{"formula": "CaSn₂Bi₂", "sg": "R3̄m", "xc": "r2SCAN+SOC", "DOS near E_F (about ±0.2 eV) [states/eV per atom]": 0.101}
{"formula": "K₃NbBr₂Cl₆", "sg": "C2/m", "xc": "r2SCAN+rVV10", "electron density-of-states effective mass [m_e]": 4.9, "effective density of states in the conduction band at 300 K [cm^-3]": 2.7e+20, "E_CB2 − E_CB1 [eV]": 0.02, "hole effective mass [m_e]": 5.7, "hole DOS mass m_dh [m_e]": 5.2, "valence-band effective DOS at 300 K [cm^-3]": 3e+20}
{"formula": "GdThPd₂", "sg": "Amm2", "xc": "r²SCAN", "450 nm reflectance [%]": 44, "550 nm reflectance [%]": 49, "633 nm reflectance [%]": 50, "650 nm reflectance [%]": 50}
{"formula": "Cu₃AlP₂", "sg": "R3̄m", "xc": "r2SCAN+rVV10", "heat of formation [eV/atom]": -0.1}
{"formula": "weberite-type Ag₂Te₂O₇", "xc": "HSE06 + spin-orbit coupling", "600 K intrinsic carrier concentration [cm^-3]": 4.1e+17, "900 K intrinsic carrier concentration [cm^-3]": 5.8e+18}
{"formula": "Sc2Pd9Sn", "sg": "P4/mmm", "xc": "r²SCAN", "bare conduction-electron plasma energy E_p [eV]": 3.59, "lowest principal unscreened plasma frequency [eV]": 3.10, "solar absorptivity of the opaque material [%]": 42, "VLT (10 nm film) [%]": 14, "hyperbolic spectral bandwidth Δ(ħω) [eV]": 0.00, "average interband ε₂ between 800 and 2500 nm": 29}
{"formula": "CdMoO2(PO4)", "sg": "P21/c", "xc": "r2SCAN+U", "remark": "without LO-TO splitting", "top zone-centre optical mode [cm^-1]": 1158}
{"formula": "LaZr4Zn5", "sg": "P4/mmm", "xc": "r²SCAN", "interband contribution to ε_2 at 3 eV": 14, "interband contribution to ε_2 at 5 eV": 6.1}
{"formula": "Ba6TeSe4", "sg": "Cmcm", "case": "at 300 K", "xc": "r2SCAN+rVV10", "50% thermal conductivity accumulation frequency at 100 nm grain size [cm^-1]": 45, "90% thermal conductivity accumulation frequency at 100 nm grain size [cm^-1]": 77}
{"formula": "NaCd₂GaTe₄", "sg": "I4̄2m", "xc": "HSE", "theoretical electronic band gap [eV]": 1.8}
{"formula": "θ-copper dialuminide", "xc": "r²SCAN", "interband contribution to ε_2 at 3 eV": 14, "interband contribution to ε_2 at 5 eV": 4.6}
{"formula": "BaMgSe₂", "sg": "Pnma", "xc": "r2SCAN+rVV10", "Bader partial charge averaged over Ba sites [e]": 1.44, "Bader partial charge averaged over Mg sites [e]": 1.66, "Bader partial charge averaged over Se sites [e]": -1.55}
{"formula": "NbRuIrCo", "sg": "Pmmm", "case": "-1.6% biaxial strain in the (001) plane", "xc": "r²SCAN", "DOS near E_F (about ±0.2 eV) [states/eV per atom]": 0.786, "average v_F [10⁵ m/s]": 4.226, "energy relative to the unstrained structure [meV atom⁻¹]": 10.71, "average in-plane stress (tensile positive) [GPa]": -7.901}
{"formula": "Ca2Ir2GaAl3", "sg": "Cm", "xc": "r²SCAN", "average Bader volume of Ca [Å3]": 14.3, "average Bader volume of Ir [Å3]": 36.9, "average Bader volume of Ga [Å3]": 20.2, "average Bader volume of Al [Å3]": 12.3}
{"formula": "Fm3̄m NaCl(110)/Pnma Bi₂S₃(100) stack", "xc": "r2SCAN+rVV10", "W_sep [J m-2]": 0.33, "shortest nearest-neighbor distance across the interface [angstrom]": 3.05, "interfacial dipole [eV]": -0.06}
{"formula": "Sc2Mg", "sg": "P-3m1", "xc": "r²SCAN", "Bader partial charge averaged over Mg sites [e]": -0.58}
{"formula": "NdCuIn", "sg": "P6̄2m", "case": "(0001) surface plane, terminated by Cu₂In₃ over Nd₃Cu", "xc": "r²SCAN", "work function [eV]": 4.2}
{"formula": "AgCo₃CuAl₃", "sg": "P4mm", "xc": "MACE-MPA-0 (machine-learned potential)", "B_0 [GPa]": 142}
{"formula": "TiFe₃Rh₄", "sg": "P4/mmm", "xc": "r²SCAN", "site-resolved magnetic moment (Ti) [μ_B]": -0.12, "site-resolved magnetic moment (Rh) [μ_B]": 0.85}
{"formula": "ordered Ba₀.₇₅Sr₀.₂₅S", "sg": "Cmmm", "case": "at 300 K", "xc": "r2SCAN+rVV10", "a-axis lattice thermal conductivity [W/(m K)]": 5.5, "κ_ph ∥ b [W/(m K)]": 4.8, "lattice thermal conductivity κ_l in the c direction [W/(m K)]": 5.9}
{"formula": "Pnma GeSe(100) on P6₃/m Si₃N₄(101̄0)", "xc": "r2SCAN+rVV10 with HSE06 band edges", "valence-band edge of the film above that of the substrate [eV]": 1.67, "conduction-band edge of the film above that of the substrate [eV]": -2.79}
{"formula": "SrCa₂Pt₉", "sg": "R3̄m", "xc": "r²SCAN", "Pt 5d orbital occupancy per atom": 9.1, "occupied Pt 5d band centre relative to E_F [eV]": -3.24}
{"formula": "Si7N8", "sg": "Imm2", "xc": "r2SCAN, harmonic", "min. optical phonon freq. at Γ (DFT-r2SCAN, neg. if imag.) [cm^-1]": 141, "highest Γ-point phonon frequency without LO-TO splitting (r2SCAN) [cm^-1]": 1033, "r2SCAN minimum phonon frequency ω_min over cell-doubling modes (< 0 if imaginary) [cm^-1]": 70, "wavenumber of the largest imaginary mode at the r²SCAN level (written as negative, 0 if absent) [cm^-1]": 0, "highest phonon frequency calculated with r2SCAN [cm^-1]": 1088, "average phonon frequency (r2SCAN) [cm^-1]": 578}
{"formula": "LuCuO₂", "sg": "R3̄m", "xc": "BLYP", "lowest q = 0 optical phonon frequency ν_opt (minus sign if imaginary) [cm^-1]": 101.9}